Computed values

fcc Ir (Fm-3m) by DFT-PBE → DOS near E$_F$ (about ±0.2 eV) 0.936 states/eV per atom, mean magnitude of the group velocity on the Fermi surface 7.745 10⁵ m/s
Ag (Fm$\bar{3}$m, no. 225), -1% equibiaxial strain in (001) by WC → DOS near E$_F$ (about ±0.2 eV) 0.258 states/eV per atom, mean magnitude of the group velocity on the Fermi surface 14.49 10⁵ m/s, polarization-averaged intraband plasma energy 9.288 eV, in-plane Drude plasma frequency 9.289 eV, free-carrier plasma energy in the c direction 9.285 eV, ρ × λ (directional average) 8.437 10⁻¹⁶ Ω m²; vs observed: unstrained Ag (Fm-3m): plasma energy 9.1 eV (300 K, infrared Drude fit), plasma energy 9.2 eV (optical constants)